{"compound": "Ca₃Pt₉SiB₂", "space_group": "P3̄m1, trigonal", "method": "r²SCAN", "nearest neighbours (Pt–B) [Å]": 2.10, "nearest neighbours (Pt–Si) [Å]": 2.45, "nearest neighbours (Ca–Pt) [Å]": 2.86}
{"compound": "Li₆Ir₂Ga", "space_group": "R3̄m, rhombohedral", "method": "r²SCAN", "field gradient Vzz (Li) [×10²¹ V/m²]": 0.19, "field gradient's asymmetry (Li)": 0.10, "quadrupole coupling size (Li) [MHz]": 0.180, "highest NQR line (Li) [MHz]": 0.090, "field gradient Vzz (Ga) [×10²¹ V/m²]": -15.1, "field gradient's asymmetry (Ga)": 0.00}
{"compound": "L11 PtCu", "space_group": "R3̄m, rhombohedral", "method": "TPSS", "theoretical band gap [eV]": 0.00}
{"compound": "TiW₂NbC₂", "space_group": "Pm, monoclinic", "method": "LDA", "density of states within about 0.2 eV of the Fermi level [states/eV per atom]": 0.372}